N12 gives rhombohedral In3Al2Sb2As3 (R3m, rhombohedral) a cell volume (hexagonal axes) of 847.4 Å³, a number of formula units Z of 3 and a volume per atom of 28.25 Å³.

PET-OMAD-S (machine-learned potential) gives ZnCd4S2Se3 (R3m) a cell volume (hexagonal axes) of 767.4 Å³, a number of formula units Z of 3 and a volume per atom of 25.58 Å³.

SevenNet-l3i5+D3(BJ) (machine-learned potential) predicts that orthorhombic CuBiSCl2 (Cmcm, orthorhombic) has a cell volume of 421.1 Å³, a number of formula units Z of 4 and a volume per atom of 21.05 Å³.

LDA gives tetragonal Ta3Te2 (I4/mmm, tetragonal) a cell volume (10 atoms) of 213.9 Å³.

PBEsol gives orthorhombic SnSi5 (Cmc21, orthorhombic) a cell volume of 565.6 Å³ and a number of formula units Z of 4.

r2SCAN+rVV10 gives tetragonal Ti4CrBi2 (I4/mcm, tetragonal) a cell volume (Z = 4) of 555.8 Å³.

PBEsol gives CaC2-II (C2/c, monoclinic) a cell volume of 186.2 Å³, a number of atoms in the cell of 12 and a volume per atom of 15.52 Å³.

r²SCAN predicts that cubic Ca3Ir4Sb4 (I-43m, cubic) has a cell volume (Z = 2) of 515.7 Å³ and a volume per atom of 23.44 Å³.

PET-MAD-S 1.6 (machine-learned potential) predicts that monoclinic Pt8Ge3Si5 (Pm, monoclinic) has a cell volume of 250.2 Å³ and a number of formula units Z of 1.

LDA predicts that tetragonal Cu3GeS4 (I-42m, tetragonal) has a cell volume (Z = 2) of 275.2 Å³.

r²SCAN gives tetragonal Ca4Ag3Ga (P4/mmm, tetragonal) a cell volume of 198.7 Å³ and a number of atoms in the cell of 8.

r2SCAN+rVV10 gives monoclinic LiAgAl2Te4 (Pc, monoclinic) a cell volume (16 atoms) of 479.2 Å³.

PBEsol gives hexagonal Nb2Mn3Al (P63/mmc, hexagonal) a cell volume (Z = 2) of 160.1 Å³.

PET-OMat-S (machine-learned potential) gives triclinic ordered Mg0.5Zn0.375Cd0.125S (P1, triclinic) a cell volume of 357.7 Å³, a number of atoms in the cell of 16 and a volume per atom of 22.35 Å³.

PET-OMat-S (machine-learned potential) predicts that hexagonal Ta4AuC2P (P-6m2, hexagonal) has a cell volume of 114.5 Å³ and a number of atoms in the cell of 8.

PET-OMat-S (machine-learned potential) gives orthorhombic LiNiO2 (Imma, orthorhombic) a cell volume (Z = 8) of 271.4 Å³.